Computed values

Tm$_{3}$ErLi$_{4}$Te$_{8}$ (space group R$\bar{3}$m, no. 166); r2SCAN+rVV10; unit cell volume (hexagonal axes) 1328 Å³; number of atoms in the cell 48